DFT results

Within DFT-PBEsol, BaZn (space group P63/mmc) is found to have a unit cell volume of 298.8 Å³, a number of formula units Z of 4 and a volume per atom of 37.36 Å³.
CuGaSn (space group F-43m) was studied in r²SCAN+rVV10, where its unit cell volume equals 223.6 Å³ and its number of formula units Z equals 4.
iron(III) arsenate (space group Imma) was studied in r²SCAN+U, where its unit cell volume (Z = 4) equals 261.1 Å³.
La7Ag8ZrO16 (space group Cm) was studied in DFT-r2SCAN, where its unit cell volume equals 1200 Å³ and its number of formula units Z equals 2.
Within DFT-r2SCAN, GePbC (space group P-3m1) is found to have a unit cell volume of 122.4 Å³ and a number of atoms in the cell of 6.
Nb6Ni16Ge7 (space group Fm-3m) was studied in DFT-r2SCAN, where its unit cell volume equals 1464 Å³, its number of atoms in the cell equals 116 and its volume per atom equals 12.62 Å³.
RuRhNiAl3 (space group P4mm) was studied in PET-OMAD-S (machine-learned potential), where its unit cell volume (6 atoms) equals 76.14 Å³ and its volume per atom equals 12.69 Å³.
Within DFT-HSE06, HfZrAg2 (space group P4mm) is found to have a unit cell volume of 79.40 Å³, a number of formula units Z of 1 and a volume per atom of 19.85 Å³.
Sc2TeSe2 (space group Immm) was studied in DFT-r2SCAN, where its unit cell volume equals 270.4 Å³ and its number of formula units Z equals 2.
Within MACE-MPA-0+D3(BJ) (machine-learned potential), elemental sulfur (space group C2) (remark: doubtful: it relaxed to a cell whose proportions differ from the given one's by over 8%) is found to have a unit cell volume of 162.2 Å³ and a number of atoms in the cell of 6.
TaWCo4 (space group P-3m1) was studied in SevenNet-l3i5 (machine-learned potential), where its unit cell volume (Z = 2) equals 148.6 Å³.
Within r²SCAN+D4, Ge3Te2Se (space group P3m1) is found to have a unit cell volume (12 atoms) of 316.8 Å³.